Computed values

## CaMgCu2Si2 (P-3m1)
DFT (r2SCAN) results
ρ × λ (worst axis): 17.6 ×10⁻¹⁶ Ω m²

## Ti3V2Mn3 (Immm)
DFT (r2SCAN) results
remark: metallic, and in good metals electrons carry most of the heat
Pugh's ductility index (B/G): 1.43
longitudinal sound velocity: 5.60 km/s
shear wave velocity: 3.37 km/s
mean acoustic wave velocity: 3.73 km/s
Debye temperature: 465 K
minimum lattice contribution to the thermal conductivity: 1.2 W/mK